Computed values

With DFT (r2SCAN), we obtain for WTeO6 (R32) (2 + 2 superlattice) a direction-averaged hole mass mh (harmonic mean) of 4.114 m₀.
Calculations on rhodium oxyhydroxide (Pmn2_1, orthorhombic) with hybrid DFT (HSE06) yield a calculated band gap of 2.80 eV.
Calculations on Mn3Fe3BAs2 (P-62m) with DFT (r2SCAN) yield a volume per atom of 11.9 Å³ per atom.
Calculations on Sc4Ni3PdSb4 (P-43m, cubic) with DFT (PBEsol) yield a bulk elastic modulus of 114 GPa.